Simulation summary

r2SCAN+U shifted to the HSE06 gap predicts that MgTi8O16 (P1) has a RI at 589 nm (40° from the c axis) of 1.90, a 589 nm refractive index along an indicatrix axis inclined at 33° to b of 1.99 and a n(589 nm) at 24° from the a axis of 2.16. r²SCAN predicts that Ca4Rh (Pm-3m) has an abs. cross section per particle volume (small sphere in water, 400–700 nm) of 39 μm²/μm³ and an abs. cross section per particle volume (small sphere in water, 700–1350 nm) of 8.1 μm²/μm³. HSE06 + SOC predicts that conduction electrons in Ba3SnO4 (Pmn2_1) has a max. power factor/τ (Seebeck magnitude ≥ 100 μV/K, T = 300 K) of 11 ×10¹⁰ W/(m K² s). r2SCAN+rVV10 predicts that Na2Pb3S4 (C2/m) has a mn* at 19° to the bc-plane normal of 0.20 m_e, an electron effective mass along a direction 19° from [001] of 1.5 m_e and a b-axis electron effective mass of 3.5 m_e. r²SCAN gives ScNb3In2C2 (P3m1) (remark: metallic, and in good metals electrons carry most of the heat) a ratio of bulk to shear moduli (K/G) of 1.48, a longitudinal wave velocity of 6.17 km s⁻¹, a shear wave velocity of 3.68 km s⁻¹, an average speed of sound of 4.07 km s⁻¹, a TD of 479 K and a minimal lattice thermal conductivity (k_min) of 1.2 W m⁻¹ K⁻¹. r2SCAN+rVV10 gives Pnnm FeSe2 (001)/I-42m Zr3GeO8 (101) an ideal work of separation of 1.04 J/m^2, a shortest film–substrate distance of 1.88 Å and an interface dipole of 0.50 eV. r²SCAN predicts that TiWMn2 (P4/mmm) has a DOS at EF with SOC of 0.23 per eV per atom and a cohesive energy with SOC of 4.74 eV atom⁻¹. TASK predicts that Mn2CoAl (F-43m) (+3% shear strain between [110] and [001]) (remark: doubtful: the run may have ended in a false, metastable or unconverged electronic or spin state) has a highest spin magnetic moment among all atomic sites of 3.782 μ_B.